{"formula": "Pb2La4I3", "sg": "P-3m1", "xc": "PBEsol with the coupling to phonons", "electronic heat capacity coefficient γel [mJ/(mol K²)]": 7.77}
{"formula": "Zr5N6", "sg": "C2/m", "xc": "PBEsol with the coupling to phonons", "electronic heat capacity coefficient γel [mJ/(mol K²)]": 10.61}